scheelite-type YAsO4
functional: r²SCAN
upper limit of the phonon spectrum: 892 1/cm
highest zone-center longitudinal optical phonon frequency: 892 1/cm
average phonon wavenumber: 405 1/cm
Debye temperature from the mean phonon frequency: 777 K
largest phonon band gap: 195 1/cm
zero-point vibrational energy (ZPVE): 75.4 meV atom⁻¹

Nb2Rh5Al (Pbam, No. 55)
functional: r²SCAN
B_0: 247 GPa

bilayer HfS2
functional: r²SCAN+rVV10
k_n: 59.6 GPa/nm
shear stiffness K_s: 16.2 GPa/nm
vertical distance between the layers' facing surface atoms: 3.02 angstrom

IrNiCu4 (P4/mmm, No. 123)
functional: GGA-PBEsol
B_0: 206 GPa

RuPtGaAl (Pmmm, No. 47)
functional: r²SCAN
absorptive part of the interband relative permittivity at 0.5 eV: 15
absorptive part of the interband relative permittivity at 0.75 eV: 15
absorptive part of the interband relative permittivity at 1 eV: 20
absorptive part of the interband relative permittivity at 1.25 eV: 21
absorptive part of the interband relative permittivity at 1.5 eV: 15
absorptive part of the interband relative permittivity at 2 eV: 18

SrGeOS2 (P212121, No. 19)
functional: r²SCAN
maximum TSM electromechanical coupling k²: 0.9 %
maximum clamped-film piezoelectric constant e_31,f: 0.16 C/m²
max. energy harvesting FoM: 0.35 GPa

C10H8ClMnN3O2 (P-1, No. 2)
functional: r²SCAN+rVV10
size of the Cl NMR quadrupolar coupling C_Q: 11.9 MHz
highest Cl NQR frequency: 5.98 MHz

amorphous Sb5Se95
functional: r²SCAN+rVV10
remark: a learned potential made the glass
specific heat capacity in the harmonic approximation at 100 K: 0.227 J/g·K
specific heat capacity in the harmonic approximation at 150 K: 0.263 J/g·K
specific heat capacity in the harmonic approximation at 200 K: 0.280 J/g·K
specific heat capacity in the harmonic approximation at 250 K: 0.289 J/g·K
specific heat capacity in the harmonic approximation at 300 K: 0.294 J/g·K
specific heat capacity in the harmonic approximation at 400 K: 0.300 J/g·K

Cs2BeTiS4 (Fddd, No. 70)
functional: r²SCAN+SOC
magnitude of the valence-band spin splitting: 0.00 meV
valence-band spin-splitting constant: 0.00 eV Å
CB spin splitting: 0.00 meV
spin-splitting strength α in the conduction band: 0.00 eV Å

MgZn2Se3 (Cmc21, No. 36)
functional: HSE06+BSE
n(589 nm) with excitonic effects: 2.708

ordered Ba0.5Sr0.5TiO3 (P4/mmm, No. 123), electrons as charge carriers
functional: r²SCAN+SOC
Seebeck coefficient S at T = 600 K and doping concentration 1e+18 cm⁻³: -711 μV K⁻¹
Seebeck coefficient S at T = 600 K and doping concentration 1e+19 cm⁻³: -513 μV K⁻¹
Seebeck coefficient S at T = 600 K and doping concentration 1e+20 cm⁻³: -317 μV K⁻¹
Seebeck coefficient S at T = 600 K and doping concentration 1e+21 cm⁻³: -139 μV K⁻¹

RbGdBeF6 (P21/m)
functional: r²SCAN
depth of the opposite-spin VBM below the overall VBM: 0.29 eV
opposite-spin conduction band edge above the CBM: 1.43 eV

Bi2OSe2 (P4/nmm)
functional: r²SCAN shifted to the HSE06 gap+SOC
computed excess of the optical onset over the energy gap: 0.00 eV
direct optical absorption coefficient α at λ = 589 nm: 52 per μm
photovoltaic efficiency limit of a 0.5 μm film from direct optical transitions: 15.0 %

Cs2K2HgSb2 (R-3m), (11-20) surface, 12.2 Å film
functional: r²SCAN
E_vac − E_VBM: 2.80 eV

L21 Fe2TiSi, (1 1 0)-oriented surface, top layer Fe2TiSi, then Fe2TiSi
functional: r²SCAN
surface energy γ: 3.03 J/m²

La8InBi5 (I-4)
functional: r²SCAN+rVV10
inverse volume compressibility: 50.2 GPa